| Formula | Symmetry | Method | Remark | Result |
|---|---|---|---|---|
| RbF·2H2O | Pmc21, No. 26 | r2SCAN+rVV10 | - | conventional cell volume (Z = 2) 197.3 Å³ |
| Ti3SnO8 | Immm | DFT-PBEsol | - | conventional cell volume (Z = 2) 260.0 Å³; volume per atom 10.83 Å³ |
| CuGaAl | P4/nmm | DFT-r2SCAN | - | conventional cell volume 94.30 Å³; number of formula units Z 2 |
| Zn3SSeTe | Cm, No. 8 | MACE-MPA-0 (machine-learned potential) | - | conventional cell volume 291.2 Å³; number of formula units Z 2 |
| Zn3In3N4 | R3m, No. 160 | DFT-r2SCAN | - | conventional cell volume (hexagonal axes) 975.0 Å³; number of formula units Z 6 |
| Cu2ScAlO4 | P-3m1, No. 164 | rSCAN | - | conventional cell volume (Z = 1) 90.47 Å³ |
| Ca2Sn3O8 | C2/m | DFT-r2SCAN | - | conventional cell volume 360.3 Å³; number of formula units Z 2 |
| TaGe | Cmcm, No. 63 | MS-B86bl | - | conventional cell volume (Z = 4) 132.1 Å³ |
| Ag2MgSiO4 | I-42m | DFT-PBEsol | - | conventional cell volume (16 atoms) 204.3 Å³; volume per atom 12.77 Å³ |
| VS2 | P42/mnm, No. 136 | DFT-r2SCAN | - | conventional cell volume 104.1 Å³; number of formula units Z 2 |
| Bi3Se3O | P63/m | DFT-PBEsol | - | conventional cell volume 387.9 Å³; number of atoms in the cell 14 |
| InAsO4 | Cmcm, No. 63 | r2SCAN+rVV10 | - | conventional cell volume (Z = 4) 308.5 Å³; volume per atom 12.85 Å³ |
| TiTe3 | P21/m | HSE06+D3(BJ) | - | conventional cell volume 197.2 Å³; number of formula units Z 2; volume per atom 24.66 Å³ |
| PbSiGe2 | P-4m2 | DFT-PBE | - | conventional cell volume (4 atoms) 109.1 Å³ |
| PtIr3 | P2/m, No. 10 | MACE-MPA-0 (machine-learned potential) | - | conventional cell volume 60.80 Å³; number of formula units Z 1 |
| LaSbO4 | Cmc21, No. 36 | SevenNet-0 (machine-learned potential) | - | conventional cell volume (Z = 4) 337.5 Å³; volume per atom 14.06 Å³ |
| SrHgGeSe4 | Ama2, No. 40 | r2SCAN+rVV10 | - | conventional cell volume (28 atoms) 777.8 Å³; volume per atom 27.78 Å³ |
| KHI2 | I4/mcm, No. 140 | DFT-r2SCAN | - | conventional cell volume 559.6 Å³; number of atoms in the cell 16 |
| Gd2Zn2SbAsO2 | P4mm, No. 99 | DFT-r2SCAN | - | conventional cell volume (Z = 1) 149.5 Å³ |
| Cd2GeS4 | I-42m, No. 121 | MACE-MPA-0 (machine-learned potential) | - | conventional cell volume (Z = 2) 365.4 Å³ |
| ScInGe | F-43m | DFT-PBE | - | conventional cell volume (Z = 4) 302.8 Å³; volume per atom 25.23 Å³ |
| BaCoNiAs2 | I-4m2, No. 119 | DFT-r2SCAN | - | conventional cell volume 199.2 Å³; number of formula units Z 2 |
| Zr2Pt2AlSb | I-42d, No. 122 | DFT-HSE06 | - | conventional cell volume (Z = 4) 495.0 Å³ |
| TiCoS2 | P-31m, No. 162 | DFT-PBEsol | doubtful | conventional cell volume 164.1 Å³; number of atoms in the cell 12 |
| EuPtTiTe5 | Pm | DFT-r2SCAN | - | conventional cell volume (80 atoms) 2551 Å³ |
| A-site-ordered perovskite NdCu3Ru4O12 | - | DFT-r2SCAN | - | conventional cell volume (Z = 2) 414.4 Å³ |
| Ni3Au5 | P4mm, No. 99 | PET-OMat-S (machine-learned potential) | - | conventional cell volume (8 atoms) 121.6 Å³ |
| double perovskite Cs2AgInBr6 | Fm-3m, No. 225 | DFT (LDA) | - | conventional cell volume (40 atoms) 1236 Å³ |
| La2RhIrGe4 | Amm2, No. 38 | DFT-r2SCAN | - | conventional cell volume 332.5 Å³; number of atoms in the cell 16 |
| KCaBeCl5 | C2/c, No. 15 | r2SCAN+rVV10 | - | conventional cell volume 841.9 Å³; number of atoms in the cell 32; volume per atom 26.31 Å³ |
| LiAuAl2 | Fm-3m, No. 225 | DFT-r2SCAN | - | conventional cell volume 238.2 Å³; number of formula units Z 4 |
| CuGeO3 | C2/m, No. 12 | r2SCAN+U | - | conventional cell volume (Z = 12) 760.8 Å³ |